First-principles data

r2SCAN run on Ca2AuZn2P3 in P6_3/mmc finished: unit cell volume = 318.6 Å³, number of formula units Z = 2